DFT results

Calculations on Rb2HgSnTe4 [I-42m] (temperature: 600, bands: hse06, carriers: electrons, doping: 19) with phonons at Γ and the response to a field (r2SCAN) yield a zero-frequency dielectric constant ε(0) given to AMSET of 11.3 and an effective POP energy of 14 meV.

Calculations on kermesite (Sb2OS2) with phonons at Γ and the response to a field (r2SCAN+rVV10) yield a zero-frequency dielectric constant ε(0) given to AMSET of 27.8 and an effective POP energy of 32 meV.

With phonons at Γ and the response to a field (r2SCAN+rVV10), we obtain for In5As3Se3 [Pmm2] a zero-frequency dielectric constant ε(0) given to AMSET of 13.2 and an effective POP energy of 17 meV.

Calculations on Zn2TaN3 [Cmc21] with phonons at Γ and the response to a field (r2SCAN) yield a zero-frequency dielectric constant ε(0) given to AMSET of 12.1 and an effective POP energy of 69 meV.

Calculations on Cu2SiSe3 [Cc] with phonons at Γ and the response to a field (r2SCAN) yield a zero-frequency dielectric constant ε(0) given to AMSET of 12.2 and an effective POP energy of 32 meV.

Calculations on CuPt-ordered InGaP2 [R3m] with phonons at Γ and the response to a field (r2SCAN) yield a zero-frequency dielectric constant ε(0) given to AMSET of 12.3 and an effective POP energy of 44 meV.

Calculations on skippenite (Bi2TeSe2) [R-3m] with phonons at Γ and the response to a field (r2SCAN+rVV10) yield a zero-frequency dielectric constant ε(0) given to AMSET of 73.2 and an effective POP energy of 18 meV.